Simulation summary

| compound | symmetry | system | theory | phonon frequency at which cumulative κ_lat reaches 50% of the total [1/cm] | phonon frequency at which cumulative κ_lat reaches 90% of the total [1/cm] |
|---|---|---|---|---|---|
| tetragonal SrBaTe4 | P4/nbm, #125 | evaluated at temperature T = 300 K | r²SCAN+rVV10 | 36 | 77 |
| LaCrSeO6 | P-31c | at 300 K | r²SCAN+U | 79 | 320 |
| monoclinic AuSr2P | P2_1/m, #11 | evaluated at temperature T = 600 K | r²SCAN+rVV10 | 30 | 126 |
| orthorhombic Zn4CdTe4Se | Imm2, #44 | evaluated at temperature T = 300 K | r²SCAN+rVV10 | 29 | 76 |